First-principles data

Crystal & Symmetry & Method & Result \\
\hline
rhombohedral intermetallic YSc$_3$Au$_4$ & R-3m, #166 & r2SCAN meta-GGA & absorptive part of the interband relative permittivity at 0.5 eV 109; absorptive part of the interband relative permittivity at 0.75 eV 41; absorptive part of the interband relative permittivity at 1 eV 17; absorptive part of the interband relative permittivity at 1.25 eV 9.5; absorptive part of the interband relative permittivity at 1.5 eV 8.2; absorptive part of the interband relative permittivity at 2 eV 6.7 \\
orthorhombic intermetallic YMg$_3$Cu & Cmmm, #65 & r2SCAN meta-GGA & absorptive part of the interband relative permittivity at 3 eV 7.1; absorptive part of the interband relative permittivity at 5 eV 4.0 \\
orthorhombic Au$_5$Sb (gold antimonide) & Cmmm, #65 & r2SCAN meta-GGA & absorptive part of the interband relative permittivity at 3 eV 9.0; absorptive part of the interband relative permittivity at 5 eV 6.0 \\
hexagonal intermetallic Y$_5$In$_3$ & P6$_3$/mcm, #193 & r2SCAN meta-GGA & absorptive part of the interband relative permittivity at 0.5 eV 49; absorptive part of the interband relative permittivity at 0.75 eV 30; absorptive part of the interband relative permittivity at 1 eV 26; absorptive part of the interband relative permittivity at 1.25 eV 22; absorptive part of the interband relative permittivity at 1.5 eV 22; absorptive part of the interband relative permittivity at 2 eV 16 \\
orthorhombic intermetallic CaCu$_6$Al$_5$ & Fddd, #70 & r2SCAN meta-GGA & absorptive part of the interband relative permittivity at 3 eV 15; absorptive part of the interband relative permittivity at 5 eV 5.9 \\
hcp gadolinium metal & - & r2SCAN meta-GGA & absorptive part of the interband relative permittivity at 0.5 eV 12; absorptive part of the interband relative permittivity at 0.75 eV 29; absorptive part of the interband relative permittivity at 1 eV 38; absorptive part of the interband relative permittivity at 1.25 eV 33; absorptive part of the interband relative permittivity at 1.5 eV 22; absorptive part of the interband relative permittivity at 2 eV 17 \\
tetragonal SrMg$_2$GaGe (strontium magnesium gallium germanide) & I4mm, #107 & r2SCAN meta-GGA & absorptive part of the interband relative permittivity at 0.5 eV 9.7; absorptive part of the interband relative permittivity at 0.75 eV 4.7; absorptive part of the interband relative permittivity at 1 eV 8.0; absorptive part of the interband relative permittivity at 1.25 eV 17; absorptive part of the interband relative permittivity at 1.5 eV 25; absorptive part of the interband relative permittivity at 2 eV 20 \\
cubic Ti$_3$PdO (titanium palladium oxide) & Pm-3m, #221 & r2SCAN meta-GGA & absorptive part of the interband relative permittivity at 3 eV 15; absorptive part of the interband relative permittivity at 5 eV 7.9 \\
tetragonal intermetallic Ca$_2$MgGa$_3$Al$_4$ & P-4m2, #115 & r2SCAN meta-GGA & absorptive part of the interband relative permittivity at 0.5 eV 33; absorptive part of the interband relative permittivity at 0.75 eV 33; absorptive part of the interband relative permittivity at 1 eV 30; absorptive part of the interband relative permittivity at 1.25 eV 17; absorptive part of the interband relative permittivity at 1.5 eV 25; absorptive part of the interband relative permittivity at 2 eV 33 \\
orthorhombic intermetallic La$_2$AgAu$_3$ & Fmmm, #69 & r2SCAN meta-GGA & absorptive part of the interband relative permittivity at 3 eV 4.4; absorptive part of the interband relative permittivity at 5 eV 6.5 \\
orthorhombic intermetallic HfBi & Pmmn, #59 & r²SCAN+rVV10 & absorptive part of the interband relative permittivity at 0.5 eV 25; absorptive part of the interband relative permittivity at 0.75 eV 17; absorptive part of the interband relative permittivity at 1 eV 11; absorptive part of the interband relative permittivity at 1.25 eV 9.7; absorptive part of the interband relative permittivity at 1.5 eV 11; absorptive part of the interband relative permittivity at 2 eV 15 \\
Ag6Te2Se & C2/m & r2SCAN meta-GGA & absorptive part of the interband relative permittivity at 0.5 eV 4.9; absorptive part of the interband relative permittivity at 0.75 eV 4.4; absorptive part of the interband relative permittivity at 1 eV 5.3; absorptive part of the interband relative permittivity at 1.25 eV 9.2; absorptive part of the interband relative permittivity at 1.5 eV 12; absorptive part of the interband relative permittivity at 2 eV 8.8 \\